crystal, space group, functional, remark, result
trigonal vanadium diselenide (VSe2), P-3m1, PBE+D3(BJ), not the ground state, unit cell volume 56.31 Å³; number of formula units Z 1
orthorhombic TiNb11, Immm, r2SCAN meta-GGA, -, unit cell volume (24 atoms) 429.7 Å³